Task: estimate the r2SCAN meta-GGA result for ordered NiSn0.5Ge0.5 (space group P-6m2).
Answer: energy above the convex hull 49 meV/atom, cohesive energy (E_coh) 4.30 eV/atom, Fermi-level density of states 0.48 per eV per atom, bare electronic specific heat coefficient γ 2.26 mJ/(mol K²), calculated density 8.32 g/cc and formation energy with SOC -0.186 eV/atom

Task: estimate the r2SCAN meta-GGA result for Y8CN3S4 (space group R-3m).
Answer: energy above the convex hull 15 meV/atom, cohesive energy (E_coh) 6.15 eV/atom, Fermi-level density of states 0.29 per eV per atom, bare electronic specific heat coefficient γ 11.0 mJ/(mol K²) and calculated density 5.15 g/cc

Task: estimate the r2SCAN meta-GGA result for CrTi6S12 (space group C2/m).
Answer: energy above the convex hull 1 meV/atom, cohesive energy (E_coh) 5.03 eV/atom, Fermi-level density of states 0.36 per eV per atom, bare electronic specific heat coefficient γ 16.1 mJ/(mol K²) and calculated density 3.40 g/cc

Q: What does r2SCAN meta-GGA give for PdPtAuSn (space group I-4m2)?
A: The energy above the convex hull is 99 meV/atom, the cohesive energy (E_coh) is 4.41 eV/atom, the Fermi-level density of states is 0.52 per eV per atom, the bare electronic specific heat coefficient γ is 4.92 mJ/(mol K²), the calculated density is 15.15 g/cc and the formation energy with SOC is -0.279 eV/atom.

Task: estimate the r2SCAN meta-GGA result for PrAgPb (space group P63mc) (remark: 4f levels left out).
Answer: energy above the convex hull 0.0 meV/atom, Fermi-level density of states 0.13 per eV per atom, bare electronic specific heat coefficient γ 0.93 mJ/(mol K²), calculated density 9.44 g/cc and formation energy with SOC -0.581 eV/atom

Q: What does r²SCAN+rVV10 give for Ag4SbTe4 (space group C2/m)?
A: The energy above the convex hull is 79 meV/atom, the cohesive energy (E_coh) is 2.84 eV/atom, the Fermi-level density of states is 0.35 per eV per atom, the bare electronic specific heat coefficient γ is 7.38 mJ/(mol K²), the calculated density is 7.21 g/cc and the formation energy with SOC is -0.006 eV/atom.

Q: What does r2SCAN meta-GGA give for Y3ZnIn3 (space group C2/m)?
A: The energy above the convex hull is 27 meV/atom, the cohesive energy (E_coh) is 3.59 eV/atom, the Fermi-level density of states is 0.47 per eV per atom, the bare electronic specific heat coefficient γ is 7.77 mJ/(mol K²) and the calculated density is 6.23 g/cc.

Task: estimate the r2SCAN meta-GGA result for Y3TaRu4 (space group P4/mmm).
Answer: energy above the convex hull 18 meV/atom, cohesive energy (E_coh) 6.06 eV/atom, Fermi-level density of states 0.35 per eV per atom, bare electronic specific heat coefficient γ 6.64 mJ/(mol K²), calculated density 9.59 g/cc and formation energy with SOC -0.376 eV/atom

Task: estimate the r2SCAN meta-GGA result for Ti4TaZn5 (space group P4/mmm).
Answer: energy above the convex hull 28 meV/atom, cohesive energy (E_coh) 3.62 eV/atom, Fermi-level density of states 0.48 per eV per atom, bare electronic specific heat coefficient γ 11.3 mJ/(mol K²), calculated density 7.52 g/cc and formation energy with SOC -0.218 eV/atom

Task: estimate the r2SCAN meta-GGA result for YNi2Ir3 (space group P6/mmm).
Answer: energy above the convex hull 11 meV/atom, cohesive energy (E_coh) 6.24 eV/atom, Fermi-level density of states 0.77 per eV per atom, bare electronic specific heat coefficient γ 10.86 mJ/(mol K²), calculated density 13.89 g/cc and formation energy with SOC -0.457 eV/atom

Task: estimate the r2SCAN meta-GGA result for ZnGa (space group P4/mmm).
Answer: energy above the convex hull 104 meV/atom, cohesive energy (E_coh) 2.05 eV/atom, Fermi-level density of states 0.31 per eV per atom, bare electronic specific heat coefficient γ 1.48 mJ/(mol K²) and calculated density 7.07 g/cc

Q: What does r2SCAN meta-GGA give for CaCo2Si2N (space group I4/mmm)?
A: The energy above the convex hull is 61 meV/atom, the cohesive energy (E_coh) is 5.01 eV/atom, the Fermi-level density of states is 0.50 per eV per atom, the bare electronic specific heat coefficient γ is 7.08 mJ/(mol K²) and the calculated density is 4.67 g/cc.

Task: estimate the r2SCAN meta-GGA result for Ni4RhPt (space group P4/mmm).
Answer: energy above the convex hull 54 meV/atom, cohesive energy (E_coh) 4.96 eV/atom, Fermi-level density of states 1.18 per eV per atom, bare electronic specific heat coefficient γ 16.68 mJ/(mol K²), calculated density 12.19 g/cc and formation energy with SOC -0.005 eV/atom

Task: estimate the r2SCAN meta-GGA result for NbV2C2 (space group R-3m).
Answer: energy above the convex hull 64 meV/atom, cohesive energy (E_coh) 6.77 eV/atom, Fermi-level density of states 0.49 per eV per atom, bare electronic specific heat coefficient γ 5.75 mJ/(mol K²) and calculated density 6.53 g/cc

Task: estimate the r2SCAN meta-GGA result for PbAcAg2F8 (space group P-1).
Answer: energy above the convex hull 74 meV/atom, cohesive energy (E_coh) 4.22 eV/atom, Fermi-level density of states 0.70 per eV per atom, bare electronic specific heat coefficient γ 19.8 mJ/(mol K²), calculated density 6.73 g/cc and formation energy with SOC -2.593 eV/atom

Q: What does r2SCAN meta-GGA give for CrAu4 (space group I4/m)?
A: The energy above the convex hull is 0.0 meV/atom, the cohesive energy (E_coh) is 3.52 eV/atom, the Fermi-level density of states is 0.25 per eV per atom, the bare electronic specific heat coefficient γ is 2.95 mJ/(mol K²), the calculated density is 16.35 g/cc and the formation energy with SOC is -0.089 eV/atom.